Calculations on Ag3WO3F3 (R3) with Hartree-Fock (remark: doubtful: it relaxed to a cell whose proportions differ from the given one's by over 8%) yield a lowest zone-centre optic mode frequency (negative when imaginary) of 37.90 cm^-1.